First-principles data

potassium tetrabromogallate in R3c / r²SCAN+rVV10 / electron occupation of the 3p subshell per potassium atom 6.0 / mean energy of the filled potassium 3p states measured from the valence band edge -11.80 eV / electron occupation of the 4s subshell per gallium atom 0.9 / mean energy of the filled gallium 4s states measured from the valence band edge -6.77 eV / electron occupation of the 4p subshell per gallium atom 1.6 / electron occupation of the 4p subshell per bromine atom 5.4